Q: What does LDA give for antifluorite Rb2Te (No. 225) (-1% axial strain in the [001] direction)?
A: The energy relative to the unstrained structure is 0.331 meV/atom and the σ_uniaxial (tensile > 0) is -0.162 GPa.

Task: estimate the MACE-MPA-0 (machine-learned potential) result for TiN (+1.2% axial strain in the [001] direction).
Answer: energy relative to the unstrained structure 2.060 meV/atom and σ_uniaxial (tensile > 0) 5.698 GPa

Q: What does MEAM (force field) give for rock-salt TiC (Fm-3m) (+1.2% biaxial strain in the (001) plane)?
A: The energy relative to the unstrained structure is 5.472 meV/atom and the avg. in-plane stress (+ = tension) is 6.599 GPa.

Q: What does SevenNet-0 (machine-learned potential) give for wurtzite ZnS (+0.8% axial strain in the [0001] direction)?
A: The energy relative to the unstrained structure is 0.397 meV/atom and the σ_uniaxial (tensile > 0) is 0.783 GPa.

Q: What does PET-MAD-S 1.6 (machine-learned potential) give for gamma-AlTi (ε_biax = -1.5% in the (001) plane)?
A: The energy relative to the unstrained structure is 3.728 meV/atom and the avg. in-plane stress (+ = tension) is -2.602 GPa.

Q: What does PBE+D3 give for low quartz (SiO2) (ε_biax = -1.5% in the (0001) plane)?
A: The energy relative to the unstrained structure is 1.653 meV/atom and the avg. in-plane stress (+ = tension) is -1.520 GPa.

Q: What does PET-OMat-S (machine-learned potential) give for 4H-Ag (P63/mmc) (-4.5% biaxial strain in the (0001) plane, other dimensions held)?
A: The energy relative to the unstrained structure is 55.21 meV/atom and the avg. in-plane stress (+ = tension) is -12.70 GPa.

Task: estimate the EAM (force field) result for orthorhombic Ag3Au (No. 65) (-1.5% axial strain in the [001] direction).
Answer: energy relative to the unstrained structure 1.347 meV/atom and σ_uniaxial (tensile > 0) -1.769 GPa